According to r²SCAN, Ga₆PAs₅ in Cm, No. 8 ((010) biaxial strain, ε∥ = -3%, ε⊥ = 0) has a mean nearest-neighbour (NN) spacing of 2.362 Å, a shortest center-to-vertex distance in the P coordination polyhedron of 2.321 Å and a maximum first-shell bond length around phosphorus of 2.338 Å.
According to r²SCAN, K₃Cu₃As₂ in R3̄m, No. 166 (300 K) has a percentage ratio of third-order to harmonic forces under classical thermal sampling of 26, a percentage of the inverse lifetime of heat-carrying phonons due to four-phonon collisions of 30 and a percentage contribution of tunneling to thermal conductivity of 23.
According to r2SCAN shifted to the HSE06 gap, HgGaPaO₅ in C2/c, No. 15 has an absorption threshold for vertical transitions at α = 1 μm⁻¹ of 4.12 eV, a calculated onset–gap separation (E_onset − E_gap) of 0.39 eV, an absorption threshold for vertical transitions at α = 10 μm⁻¹ of 4.60 eV, an α at 589 nm (direct transitions only) of 0.00 per μm and an ideal solar conversion efficiency of a 0.5 micron thick PV cell without phonon-assisted absorption of 0.0 %.
At the HSE level, BaTaTeO₆ in P3̄1c, No. 163 shows a calculated energy band gap of 0.00 eV.
According to r²SCAN, ilmenite NaBiO₃ has an aa component of the lattice thermal conductivity tensor at 300 K (BTE with r2SCAN force constants) of 6.50 W/mK, a component of the lattice thermal conductivity tensor along b at 300 K (DFT-r2SCAN, BTE) of 6.50 W/mK, a c-axis lattice thermal conductivity at 300 K from the Boltzmann transport equation with r2SCAN of 2.41 W/mK, a MFP below which phonons contribute 50% of κ_lat at 300 K (r²SCAN, BTE) of 33.4 nm, a r2SCAN-BTE orientationally averaged lattice thermal conductivity at 300 K in the isotopically pure limit of 5.13 W/mK and a relative weight of four-phonon processes in the scattering of heat-conducting phonons at 300 K (r2SCAN Boltzmann transport) of 8.3 %.
According to HSE, Li2TlCa4InO8 in I4mm has a calculated energy band gap of 1.04 eV.
At the r2SCAN+rVV10 level, the (001) surface plane of LaBiOSe₂ in P4/nmm, No. 129 shows a surface electron affinity (semilocal DFT) of 4.73 eV and a surface ionisation energy I at the semilocal level of 5.61 eV.
According to r2SCAN+rVV10 with HSE06 band edges, a Hf interstitial (Hfᵢ) in HfSnS₃ in Pnma, No. 62 (remark: further charges may be stable) has a trap level Et − Ev (4+/3+) of 0.82 eV, a trap depth Ec − Et (4+/3+) of 0.84 eV, a trap level Et − Ev (3+/2+) of 1.08 eV, a trap depth Ec − Et (3+/2+) of 0.59 eV, a trap level Et − Ev (2+/+) of 1.37 eV and a trap depth Ec − Et (2+/+) of 0.30 eV.
At the PET-MAD-S 1.6 (machine-learned potential) level, ZrAuLi2 in Pmm2 (remark: doubtful: it relaxed to a cell whose proportions differ from the given one's by over 8%) shows a compression modulus of 45 GPa.
According to r²SCAN, OsSbTe in P2₁/c, No. 14 has a ΔEf of -0.13 eV per atom.
At the r²SCAN level, Ba₂Al₆O₁₁ in Pnnm, No. 58 shows a wavenumber ν̃ of the most intense IR line of 746 cm-1, an absolute infrared intensity of the most intense band of 973 km/mol, a total integrated IR intensity of 13018 km/mol and a max. polar LO freq. of 936 cm-1.
At the r2SCAN + SOC level, Ca₃BiAs in Pmmn, No. 59 (remark: The undoped crystal's own electrons and holes change the coefficient by 10 μV/K or more up to 10¹⁹ per cm³ at 900 K, and the second set's often at heavier doping and lower temperature too. Those values, of which some even have their sign reversed, hang on the gap, and on giving electrons and holes the same relaxation time. r2SCAN usually makes a gap too narrow. HSE06 gives these bands a gap of 0.90 eV) shows an intrinsic a-axis thermopower at 600 K of -53 μV/K, an intrinsic a-axis thermopower at 900 K of -54 μV/K, a thermopower S (undoped, b direction, 600 K) of 502 μV/K, a thermopower S (undoped, b direction, 900 K) of 342 μV/K, an undoped c-axis Seebeck coefficient at 600 K of -878 μV/K and an undoped c-axis Seebeck coefficient at 900 K of -650 μV/K.
At the LDA level, USn in R-3m (+0.8% uniaxial strain along [0001]) shows a net magnetization of 0.87 Bohr magnetons per atom.
According to r2SCAN + SOC, p-type carriers in KLi₂As in Pmmn, No. 59 has a maximum S²σ/τ at 300 K of 10 ×10¹⁰ W/(m K² s), a maximum S²σ/τ at 600 K of 19 ×10¹⁰ W/(m K² s) and a maximum S²σ/τ at 900 K of 28 ×10¹⁰ W/(m K² s).
At the r²SCAN level, the (110) surface of TiMoN in I41md (4.4 Å film) shows a γ_surf of 2.86 J/m².
At the PET-OMAD-S (machine-learned potential) level, ZrAgGa₂ in P4/mmm, No. 123 (+3% (001) biaxial strain) shows a mean atomic volume of 17.5 A^3/atom.